DFT results

## NpSnCl₆ (space group R3̄)
r2SCAN+rVV10 results
unit cell volume (hexagonal axes): 694.1 Å³
number of atoms in the cell: 24
volume per atom: 28.92 Å³

## CaMnPb (space group P4/nmm)
PET-OMat-S (machine-learned potential) results
remark: not the ground state
unit cell volume (6 atoms): 157.4 Å³

## IrRhNi2Al4 (space group R-3m)
HISS+SOC results
unit cell volume (hexagonal axes): 300.2 Å³
number of atoms in the cell: 24
volume per atom: 12.51 Å³

## HfMoSe3Te (space group P3m1)
rev-vdW-DF2 results
unit cell volume (6 atoms): 140.7 Å³

## CoTe₃ (space group Pnnm)
r2SCAN+rVV10 results
unit cell volume: 384.8 Å³
number of atoms in the cell: 16

## MnFeNi₆ (space group P4/mmm)
RPBE results
unit cell volume (Z = 1): 93.11 Å³

## CaMgPd6 (space group P4/mmm)
DFT-PBEsol results
unit cell volume: 126.0 Å³
number of atoms in the cell: 8

## Ge3SiO8 (space group Immm)
rigid-ion Morse (force field) results
unit cell volume: 219.5 Å³
number of formula units Z: 2